DFT results

GGA-PBE run on Mg2STe (space group P41212) finished: magnetic moment per formula unit = 0.00 μB
r²SCAN run on CoO3Tl4 (space group C2/c) finished: magnetic moment per formula unit = 0.00 μB
r²SCAN run on GaMn6Nb6Si4Zn (space group Pmm2) finished: magnetic moment per formula unit = 17.07 μB
r²SCAN run on GeIr2O6 (space group P42/mnm) finished: magnetic moment per formula unit = 0.00 μB
r²SCAN run on CrInO6Te (space group P42nm) (remark: the magnetic order is undecided) finished: magnetic moment per formula unit = 3.00 μB
r²SCAN run on ScAlGe (space group I4/mmm) finished: magnetic moment per formula unit = 0.00 μB
r²SCAN run on Ba10Mo10O29 (space group P4/m) finished: magnetic moment per formula unit = 0.00 μB
r2SCAN+U run on GaO4V (space group I41md) finished: magnetic moment per formula unit = 0.00 μB
r²SCAN run on Bi2TeTl2 (space group R-3m) finished: magnetic moment per formula unit = 0.00 μB
HSE06 run on CaMo2O4 (space group P-1) finished: magnetic moment per formula unit = 0.00 μB
r²SCAN run on Co3Na5O8 (space group C2/m) (remark: the magnetic order is undecided) finished: magnetic moment per formula unit = 2.00 μB
r²SCAN run on AuClCs6O2 (space group P-6m2) finished: magnetic moment per formula unit = 0.00 μB